Calculated properties

- CaSr2AsN (Imma): the RPA on formation and cohesion (on r²SCAN's orbitals) cohesive energy in the random-phase approximation 3.53 eV/atom, RPA formation energy -1.09 eV/atom
- As2Se5 (Fdd2): the RPA on formation and cohesion (on r²SCAN's orbitals) cohesive energy in the random-phase approximation 2.56 eV/atom, RPA formation energy -0.06 eV/atom